Simulation summary

When Ag2BeGeS4 in No. 82 is calculated with r²SCAN, the ε(0) is 9.1.